DFT results

crystal; symmetry; functional; result
KAc(SeO3)2; R-3; DFT-r2SCAN; "EFG V_zz (Se) -34.9 ×10²¹ V/m²; EFG asymmetry (Se) 0.00; EFG V_zz (O) 13.4 ×10²¹ V/m²; EFG asymmetry (O) 0.10; magnitude of C_Q(O) 8.29 MHz; highest O NQR frequency 2.48 MHz"
tetragonal NaBiCd₂O₄; I4̄m2, #119; DFT-r2SCAN; "EFG V_zz (Na) 0.52 ×10²¹ V/m²; EFG asymmetry (Na) 0.00; magnitude of C_Q(Na) 1.30 MHz; highest Na NQR frequency 0.652 MHz; EFG V_zz (Bi) -15.8 ×10²¹ V/m²; EFG asymmetry (Bi) 0.00"
rhombohedral YMg₂Pd₄Sn; R3̄m, #166; DFT-r2SCAN; "EFG V_zz (Sn) -4.35 ×10²¹ V/m²; EFG asymmetry (Sn) 0.00"
tetragonal MgRuP; P4/nmm, #129; DFT-r2SCAN; "EFG V_zz (Mg) -1.78 ×10²¹ V/m²; EFG asymmetry (Mg) 0.00; magnitude of C_Q(Mg) 8.58 MHz; highest Mg NQR frequency 2.57 MHz; EFG V_zz (Ru) 2.13 ×10²¹ V/m²; EFG asymmetry (Ru) 0.00"
RbCuHfSe2S; Cmcm; DFT-r2SCAN; "EFG V_zz (Rb) 4.21 ×10²¹ V/m²; EFG asymmetry (Rb) 0.31; magnitude of C_Q(Rb) 13.6 MHz; highest Rb NQR frequency 6.91 MHz; EFG V_zz (Cu) 1.97 ×10²¹ V/m²; EFG asymmetry (Cu) 0.57"
orthorhombic InGa₅; Cmmm, #65; DFT-r2SCAN; "EFG V_zz (In) 1.58 ×10²¹ V/m²; EFG asymmetry (In) 0.91; magnitude of C_Q(In) 29.5 MHz; highest In NQR frequency 4.57 MHz"
trigonal Rb₃Ag₂FeF₉; P3̄m1, #164; r²SCAN+U; "EFG V_zz (Ag) -0.20 ×10²¹ V/m²; EFG asymmetry (Ag) 0.00; EFG V_zz (Fe) 0.34 ×10²¹ V/m²; EFG asymmetry (Fe) 0.00"
monoclinic Mg₈NiIr₂; C2/m, #12; DFT-r2SCAN; "EFG V_zz (Ni) 1.63 ×10²¹ V/m²; EFG asymmetry (Ni) 0.43; magnitude of C_Q(Ni) 6.37 MHz; highest Ni NQR frequency 3.28 MHz"
tetragonal Ba₃ZnON₂; P4/mmm, #123; DFT-r2SCAN; "EFG V_zz (Zn) -20.4 ×10²¹ V/m²; EFG asymmetry (Zn) 0.00; magnitude of C_Q(Zn) 60.2 MHz; highest Zn NQR frequency 18.1 MHz; EFG V_zz (O) -2.31 ×10²¹ V/m²; EFG asymmetry (O) 0.00"
orthorhombic LaNiZn₂; Cmcm, #63; DFT-r2SCAN; "EFG V_zz (La) -7.56 ×10²¹ V/m²; EFG asymmetry (La) 0.18; magnitude of C_Q(La) 37.7 MHz; highest La NQR frequency 8.04 MHz; EFG V_zz (Ni) 9.51 ×10²¹ V/m²; EFG asymmetry (Ni) 0.05"
RbNa2MoO4; I-42m; r²SCAN+U; "EFG V_zz (Rb) -2.19 ×10²¹ V/m²; EFG asymmetry (Rb) 0.00; magnitude of C_Q(Rb) 7.07 MHz; highest Rb NQR frequency 3.54 MHz; EFG V_zz (Na) 2.19 ×10²¹ V/m²; EFG asymmetry (Na) 0.00"
orthorhombic AgInSbSe₄; Imma, #74; r²SCAN+rVV10; "EFG V_zz (Sb) 1.85 ×10²¹ V/m²; EFG asymmetry (Sb) 0.53; magnitude of C_Q(Sb) 24.2 MHz; highest Sb NQR frequency 6.92 MHz"
trigonal La₆FeSn₂S₁₄; P3, #143; DFT-r2SCAN; "EFG V_zz (Fe) 15.2 ×10²¹ V/m²; EFG asymmetry (Fe) 0.18"
ScCu4; I4/m; DFT-r2SCAN; "EFG V_zz (Sc) -1.73 ×10²¹ V/m²; EFG asymmetry (Sc) 0.00; magnitude of C_Q(Sc) 9.22 MHz; highest Sc NQR frequency 1.98 MHz; EFG V_zz (Cu) -2.10 ×10²¹ V/m²; EFG asymmetry (Cu) 0.39"
tetragonal Ti₂IrPtCu₂In₂; P4̄m2, #115; DFT-r2SCAN; "EFG V_zz (Ti) -0.99 ×10²¹ V/m²; EFG asymmetry (Ti) 0.96; magnitude of C_Q(Ti) 5.94 MHz; highest Ti NQR frequency 1.15 MHz; EFG V_zz (In) -1.45 ×10²¹ V/m²; EFG asymmetry (In) 0.93"
tetragonal Na₂CaF₄; I4₁/amd, #141; DFT-r2SCAN; "EFG V_zz (Na) 0.85 ×10²¹ V/m²; EFG asymmetry (Na) 0.92; magnitude of C_Q(Na) 2.13 MHz; highest Na NQR frequency 1.20 MHz; EFG V_zz (Ca) 4.14 ×10²¹ V/m²; EFG asymmetry (Ca) 0.00"
orthorhombic La₂NiPt; Amm2, #38; DFT-r2SCAN; "EFG V_zz (Ni) 2.49 ×10²¹ V/m²; EFG asymmetry (Ni) 0.37; magnitude of C_Q(Ni) 9.77 MHz; highest Ni NQR frequency 5.00 MHz"
MoCr2Ge; P42/mmc; DFT-r2SCAN; "EFG V_zz (Mo) 3.68 ×10²¹ V/m²; EFG asymmetry (Mo) 0.91; magnitude of C_Q(Mo) 1.96 MHz; highest Mo NQR frequency 0.525 MHz; EFG V_zz (Cr) -1.74 ×10²¹ V/m²; EFG asymmetry (Cr) 0.55"
tetragonal Sc₂CoPtC; P4/mmm, #123; DFT-r2SCAN; "EFG V_zz (Sc) -7.16 ×10²¹ V/m²; EFG asymmetry (Sc) 0.10; magnitude of C_Q(Sc) 38.1 MHz; highest Sc NQR frequency 8.16 MHz; EFG V_zz (Co) -13.0 ×10²¹ V/m²; EFG asymmetry (Co) 0.00"
monoclinic TlSrF₅; C2/c, #15; DFT-r2SCAN; "EFG V_zz (Tl) 22.8 ×10²¹ V/m²; EFG asymmetry (Tl) 0.67; EFG V_zz (Sr) -2.56 ×10²¹ V/m²; EFG asymmetry (Sr) 0.74; magnitude of C_Q(Sr) 18.9 MHz; highest Sr NQR frequency 3.00 MHz"
tetragonal Ni₉SnSb₂; P4/mmm, #123; DFT-r2SCAN; "EFG V_zz (Sn) -0.31 ×10²¹ V/m²; EFG asymmetry (Sn) 0.00; EFG V_zz (Sb) 0.40 ×10²¹ V/m²; EFG asymmetry (Sb) 0.00; magnitude of C_Q(Sb) 5.20 MHz; highest Sb NQR frequency 1.56 MHz"
orthorhombic V₂PdPt₅; Pbam, #55; DFT-r2SCAN; "EFG V_zz (V) -0.33 ×10²¹ V/m²; magnitude of C_Q(V) 0.414 MHz; highest V NQR frequency 0.086 MHz; EFG V_zz (Pd) -3.05 ×10²¹ V/m²; EFG asymmetry (Pd) 0.17"
rhombohedral Rb₂AgSc₃F₁₂; R3̄m, #166; DFT-r2SCAN; "EFG V_zz (Sc) -4.55 ×10²¹ V/m²; EFG asymmetry (Sc) 0.37; magnitude of C_Q(Sc) 24.2 MHz; highest Sc NQR frequency 5.12 MHz"
tetragonal CdAlRhO₄; P4₁22, #91; DFT-r2SCAN; "EFG V_zz (Rh) 1.84 ×10²¹ V/m²; EFG asymmetry (Rh) 0.48"